formula, space group, functional, result
AgLaSrS3, Pnma, DFT (r2SCAN), EFG Vzz (La) 3.94 ×10²¹ V/m²; EFG asymmetry parameter η at the La site 0.58; absolute value of eQV_zz/h at the lanthanum nucleus 19.6 MHz; highest NQR transition frequency for La 4.05 MHz
FeMgB14, Imma, DFT (r2SCAN), EFG Vzz (Mg) 1.53 ×10²¹ V/m²; EFG asymmetry parameter η at the Mg site 0.67; absolute value of eQV_zz/h at the magnesium nucleus 7.36 MHz; highest NQR transition frequency for Mg 2.06 MHz; EFG Vzz (Fe) 5.57 ×10²¹ V/m²; EFG asymmetry parameter η at the Fe site 0.81